Computed values

crystal & symmetry & functional & cell volume V [Å³] & number of formula units Z \\
\hline
WMoC$_{2}$ & No. 25 & PBEsol & 41.00 & 1 \\